DFT results

- red ZnP₂: r²SCAN maximum directional lattice thermal conductivity at 300 K from the Boltzmann transport equation with r2SCAN 20.57 W/m-K
- ordered Ge₀.₅Si₀.₅S₂ (I-4, No. 82): r²SCAN+rVV10 maximum directional lattice thermal conductivity at 300 K from the Boltzmann transport equation with r2SCAN 11.41 W/m-K
- ZnSiAsP (Cc, No. 9), temperature: 300: r²SCAN maximum directional lattice thermal conductivity at 300 K from the Boltzmann transport equation with r2SCAN 23.93 W/m-K, direction-averaged phonon thermal conductivity of the isotopically pure crystal at 300 K from the Boltzmann transport equation with r2SCAN 23.24 W/m-K, r2SCAN four-phonon scattering fraction for heat-carrying modes at 300 K 6.07 %, Λ_50 at 300 K (phonon BTE, r2SCAN) 377.2 nm, lattice thermal conductivity κ_a at 300 K from r2SCAN BTE calculations 22.78 W/m-K, phonon thermal conductivity along b at 300 K from r²SCAN Boltzmann transport calculations 21.08 W/m-K
- MgSiF₆ (R-3, No. 148), temperature: 300: r²SCAN maximum directional lattice thermal conductivity at 300 K from the Boltzmann transport equation with r2SCAN 9.49 W/m-K, direction-averaged phonon thermal conductivity of the isotopically pure crystal at 300 K from the Boltzmann transport equation with r2SCAN 7.66 W/m-K, proportion of heat-carrying phonon scattering due to four-phonon interactions in an r2SCAN BTE calculation at 300 K 27.9 %, Λ_50 at 300 K (phonon BTE, r2SCAN) 29.0 nm, lattice thermal conductivity κ_a at 300 K from r2SCAN BTE calculations 6.66 W/m-K, phonon thermal conductivity along b at 300 K from r²SCAN Boltzmann transport calculations 6.66 W/m-K
- BiScS3 (Pnma), temperature: 300: r²SCAN+rVV10 maximum directional lattice thermal conductivity at 300 K from the Boltzmann transport equation with r2SCAN 5.31 W/m-K, direction-averaged phonon thermal conductivity of the isotopically pure crystal at 300 K from the Boltzmann transport equation with r2SCAN 2.74 W/m-K, proportion of heat-carrying phonon scattering due to four-phonon interactions in an r2SCAN BTE calculation at 300 K 9.7 %, Λ_50 at 300 K (phonon BTE, r2SCAN) 19.8 nm, lattice thermal conductivity κ_a at 300 K from r2SCAN BTE calculations 1.63 W/m-K, phonon thermal conductivity along b at 300 K from r²SCAN Boltzmann transport calculations 5.31 W/m-K
- ordered Sr₀.₂₅Ca₀.₇₅O (Pm-3m, No. 221): r²SCAN maximum directional lattice thermal conductivity at 300 K from the Boltzmann transport equation with r2SCAN 10.97 W/m-K
- Cs2Cd3Te4 (Ibam): r²SCAN+rVV10 maximum directional lattice thermal conductivity at 300 K from the Boltzmann transport equation with r2SCAN 0.59 W/m-K
- CdIn₂GeN₄ (I-42m, No. 121): r²SCAN maximum directional lattice thermal conductivity at 300 K from the Boltzmann transport equation with r2SCAN 37.29 W/m-K
- CdBe₂Se₃ (Cmc2₁, No. 36), temperature: 300: r²SCAN+rVV10 maximum directional lattice thermal conductivity at 300 K from the Boltzmann transport equation with r2SCAN 12.10 W/m-K, direction-averaged phonon thermal conductivity of the isotopically pure crystal at 300 K from the Boltzmann transport equation with r2SCAN 11.55 W/m-K, proportion of heat-carrying phonon scattering due to four-phonon interactions in an r2SCAN BTE calculation at 300 K 8.9 %, Λ_50 at 300 K (phonon BTE, r2SCAN) 360.5 nm, lattice thermal conductivity κ_a at 300 K from r2SCAN BTE calculations 9.98 W/m-K, phonon thermal conductivity along b at 300 K from r²SCAN Boltzmann transport calculations 11.21 W/m-K
- Al₂SnTe (I-42d, No. 122): r²SCAN maximum directional lattice thermal conductivity at 300 K from the Boltzmann transport equation with r2SCAN 19.31 W/m-K
- sulvanite-type Cu₃TaSe₄: r²SCAN maximum directional lattice thermal conductivity at 300 K from the Boltzmann transport equation with r2SCAN 5.66 W/m-K
- Sc₂(CN₂)₃ (R-3c, No. 167): r²SCAN maximum directional lattice thermal conductivity at 300 K from the Boltzmann transport equation with r2SCAN 6.68 W/m-K
- In6TeO12 (R-3): r²SCAN maximum directional lattice thermal conductivity at 300 K from the Boltzmann transport equation with r2SCAN 6.22 W/m-K
- NaBeSb (P6₃/mmc, No. 194): r²SCAN maximum directional lattice thermal conductivity at 300 K from the Boltzmann transport equation with r2SCAN 9.35 W/m-K, r2SCAN gain in phonon thermal conductivity at 300 K with all elements monoisotopic 0.8 %
- ordered Cd₀.₈Zn₀.₂Se (R3m, No. 160): r²SCAN+rVV10 maximum directional lattice thermal conductivity at 300 K from the Boltzmann transport equation with r2SCAN 4.35 W/m-K
- BiSbTe₂S (R3m, No. 160): r²SCAN+rVV10 maximum directional lattice thermal conductivity at 300 K from the Boltzmann transport equation with r2SCAN 1.95 W/m-K
- Pd3Pt5Se8 (P2/m), temperature: 300, grain: 50: r²SCAN (remark: without scattering by electrons) maximum directional lattice thermal conductivity at 300 K from the Boltzmann transport equation with r2SCAN 13.20 W/m-K, direction-averaged phonon thermal conductivity of the isotopically pure crystal at 300 K from the Boltzmann transport equation with r2SCAN 12.84 W/m-K, lattice thermal conductivity κ_a at 300 K from r2SCAN BTE calculations 12.61 W/m-K, phonon thermal conductivity along b at 300 K from r²SCAN Boltzmann transport calculations 12.28 W/m-K, lattice thermal conductivity κ_L in the c direction at 300 K from the phonon BTE with the r2SCAN functional 12.96 W/m-K
- CaF₂ (Pnma, No. 62): r²SCAN maximum directional lattice thermal conductivity at 300 K from the Boltzmann transport equation with r2SCAN 2.90 W/m-K
- BeAl₂SiO₆ (Pnma, No. 62): r²SCAN maximum directional lattice thermal conductivity at 300 K from the Boltzmann transport equation with r2SCAN 20.92 W/m-K
- PdIBr (P4₁2₁2, No. 92), temperature: 300: r²SCAN maximum directional lattice thermal conductivity at 300 K from the Boltzmann transport equation with r2SCAN 0.61 W/m-K, direction-averaged phonon thermal conductivity of the isotopically pure crystal at 300 K from the Boltzmann transport equation with r2SCAN 0.58 W/m-K, proportion of heat-carrying phonon scattering due to four-phonon interactions in an r2SCAN BTE calculation at 300 K 12.8 %, Λ_50 at 300 K (phonon BTE, r2SCAN) 21.0 nm, lattice thermal conductivity κ_a at 300 K from r2SCAN BTE calculations 0.56 W/m-K, phonon thermal conductivity along b at 300 K from r²SCAN Boltzmann transport calculations 0.56 W/m-K